Simulation summary

trigonal magnesium hydroxide (0001) on top of tetragonal tungsten disilicide (001) by r2SCAN+rVV10 (remark: this method missed its lab check) -> static permittivity of the film along the normal 4.05